First-principles data

[r2SCAN meta-GGA] monoclinic La2AgAuIn2Ga4 in C2, -1.6% biaxial strain in the (001) plane: longest distance from Au to its first shell of neighbours = 2.687 Å, strain normal to the (001) plane = 1.347 %